With RPBE, we obtain for thorium(IV) nitride (Th3N4) [No. 166] a unit-cell volume (hexagonal axes) of 364.6 Å³ and a number of formula units Z of 3.
Calculations on CoMgGe [No. 129] with r2SCAN meta-GGA yield a unit-cell volume (Z = 2) of 90.96 Å³ and a volume per atom of 15.16 Å³.